r2SCAN+SOC run on cubic LiTaIrAl (110) surface (space group F-43m), 15.1 Å film (remark: doubtful: it includes the strain energy of another functional's geometry) finished: surface energy = 2.47 J/m²
DFT-r2SCAN run on triclinic MnAl2Sn (space group P-1) finished: enthalpy of formation = -0.15 eV/atom